According to r2SCAN+rVV10 shifted to the HSE06 gap, monoclinic Rb2KNpCl6 (#14) has a refractive index at 589 nm in a direction 14° from the a axis of 1.61, a n(589 nm) at 21° from c of 1.62 and a n (E ∥ b, λ = 589 nm) of 1.63.
When Ca2Si2O5(OH)2·H2O (Fdd2) is measured, the refractive index is 1.62 (suolunite, at 589 nm, middle principal value). According to r2SCAN shifted to the HSE06 gap, suolunite (Ca2Si2O5(OH)2·H2O) has an index of refraction along a at a wavelength of 589 nm of 1.62, a n (E ∥ b, λ = 589 nm) of 1.63 and a refractive index n_c at 589 nm of 1.63.
According to r2SCAN shifted to the HSE06 gap, orthorhombic MgSnP14 (#62) has an index of refraction along a at a wavelength of 589 nm of 3.11, a n (E ∥ b, λ = 589 nm) of 3.63 and a refractive index n_c at 589 nm of 3.31.
At the r2SCAN shifted to the HSE06 gap level, monoclinic CsAgBeF4 (#11) shows a n(589 nm) at 8° from c of 1.53, a n (E ∥ b, λ = 589 nm) of 1.54 and a refractive index at 589 nm nearly normal to the bc plane of 1.54.
According to GGA-PBEsol, tetragonal Al5N3As2 (#139) (remark: doubtful) has a 589 nm refractive index of 3.400 and an imaginary part of the refractive index at 193 nm of 1.889.
According to r2SCAN shifted to the HSE06 gap + spin-orbit coupling, BiPS4 (Ibca) has an index of refraction along a at a wavelength of 589 nm of 3.47, a n (E ∥ b, λ = 589 nm) of 3.53 and a refractive index n_c at 589 nm of 3.33.
According to r2SCAN+rVV10 shifted to the HSE06 gap, CsRbSiS3 (C2/m) has a n (E ∥ b, λ = 589 nm) of 1.89, a refractive index at 589 nm in a direction 26° from the a axis of 1.98 and a n(589 nm) at 63° from c of 1.99.
According to r2SCAN+rVV10 shifted to the HSE06 gap, rhombohedral MgGa2Se4 (#166) has a refractive index perpendicular to the c axis at 589 nm of 2.67 and a refractive index n_c at 589 nm of 2.85.